Q: What does PET-OMAD-S (machine-learned potential) give for AlInSTe (C2, #5)?
A: The unit cell volume is 427.8 Å³ and the number of formula units Z is 4.

Q: What does DFT (PBE) give for Y3Pt7Be2 (R-3m)?
A: The unit cell volume (hexagonal axes) is 614.5 Å³ and the number of atoms in the cell is 36.

Q: What does MACE-MPA-0 (machine-learned potential) give for BaLu2O4 (Cmcm, #63)?
A: The unit cell volume (Z = 4) is 425.7 Å³ and the volume per atom is 15.21 Å³.

Task: estimate the r²SCAN+rVV10 result for MgGa2GeN4 (I-42m).
Answer: unit cell volume (Z = 2) 183.3 Å³ and volume per atom 11.46 Å³

Q: What does MACE-MPA-0 (machine-learned potential) give for GeHfO7Sr3 (I4mm, #107)?
A: The unit cell volume is 333.2 Å³, the number of formula units Z is 2 and the volume per atom is 13.88 Å³.

Q: What does DFT-LDA give for In2Al2SbAs3 (Pm)?
A: The unit cell volume (8 atoms) is 210.9 Å³ and the volume per atom is 26.36 Å³.

Q: What does DFT (PBEsol) give for In4SnTe4 (Pa-3)?
A: The unit cell volume (Z = 8) is 2396 Å³ and the volume per atom is 33.27 Å³.

Q: What does DFT (r2SCAN) give for STi2Zr (Cmcm, #63)?
A: The unit cell volume is 263.2 Å³ and the number of formula units Z is 4.